compound & symmetry & method & result \\
\hline
MoF5 & C2/m & r2SCAN+U+rVV10 & conventional cell volume (Z = 8) 640.3 Å³; volume per atom 13.34 Å³ \\
Rb$_2$CaThSe$_4$ (rubidium calcium thorium selenide) & P2/m, No. 10 & PET-MAD-S 1.6+D3(BJ) (machine-learned potential) & conventional cell volume 254.5 Å³; number of atoms in the cell 8 \\
stannite CZGeS & I$\bar{4}$2m, No. 121 & PBEsol & conventional cell volume (16 atoms) 290.8 Å³ \\
CuScSnSe$_4$ (copper scandium tin selenide) & Imma, No. 74 & PBEsol & conventional cell volume 648.5 Å³; number of atoms in the cell 28 \\
intermetallic Y$_2$AgAu$_4$Ga$_3$ & P$\bar{4}$m2, No. 115 & r2SCAN & conventional cell volume (10 atoms) 199.7 Å³ \\
Ti6MoGe & I4/mmm & r2SCAN & conventional cell volume (16 atoms) 262.9 Å³; volume per atom 16.43 Å³ \\
Ge4SnSeTe4 & R3m & PBEsol & conventional cell volume (hexagonal axes) 786.7 Å³; number of formula units Z 3; volume per atom 26.22 Å³ \\
SrCaSe4 & P4/nbm & vdW-DF-cx & conventional cell volume 310.2 Å³; number of atoms in the cell 12 \\